Within PBEsol, Al<sub>4</sub>P<sub>3</sub>Sb (#115) (on the lattice of Al4As3Sb) (remark: doubtful) is found to have a hole mass (harmonic mean over directions) of 0.353 m_e.